Calculated properties

According to LDA, half-Heusler NbFeBi has a unit cell volume of 210.7 Å³, a number of formula units Z of 4 and a volume per atom of 17.56 Å³.
At the PW91 level, ScAlN<sub>2</sub> (space group P4/mmm) shows a unit cell volume of 40.57 Å³, a number of formula units Z of 1 and a volume per atom of 10.14 Å³.
According to optB86b-vdW, MnMo (space group Pm-3m) has a unit cell volume (Z = 1) of 26.19 Å³.
At the GGA-PBEsol level, CaLa2Ag3Au3 (space group P-62m) shows a unit cell volume (Z = 1) of 207.9 Å³.
According to GGA-PBEsol, K<sub>4</sub>SnS<sub>4</sub> (space group P-43m) has a unit cell volume (9 atoms) of 268.4 Å³ and a volume per atom of 29.82 Å³.
According to GGA-PBE, α-MgPd<sub>3</sub> (space group I4/mmm) has a unit cell volume (Z = 4) of 249.8 Å³.
According to r²SCAN, MgNi<sub>2</sub>Si<sub>2</sub> (space group I4/mmm) has a unit cell volume (10 atoms) of 138.3 Å³.
According to LDA, ThS (space group Fm-3m) has a unit cell volume of 179.2 Å³ and a number of atoms in the cell of 8.